Calculated properties

Within r²SCAN, Ca₄Mg₃Cu₂ [C2/m] is found to have a 11 component of the elastic stiffness tensor in Voigt notation of 43.1 GPa, a 12 component of the elastic stiffness tensor in Voigt notation of 27.1 GPa, a 13 component of the elastic stiffness tensor in Voigt notation of 21.1 GPa, a 22 component of the elastic stiffness tensor in Voigt notation of 45.2 GPa, a 23 component of the elastic stiffness tensor in Voigt notation of 14.9 GPa and a 33 component of the elastic stiffness tensor in Voigt notation of 45.7 GPa.